First-principles data

crystal & space group & theory & result \\
\hline
zinc-blende MgTe & - & DFT-PBEsol & unit cell volume (8 atoms) 266.8 Å³ \\
Be$_2$Zr$_2$SiB & P$\bar{6}$2m & DFT (r2SCAN) & unit cell volume (Z = 6) 473.4 Å³ \\
AuYSe$_2$ & Pmn2$_1$ & r²SCAN+rVV10 & unit cell volume 199.4 Å³; number of formula units Z 2 \\
InKS$_2$ & C2/c & BLYP & unit cell volume 1997 Å³; number of formula units Z 16; volume per atom 31.20 Å³ \\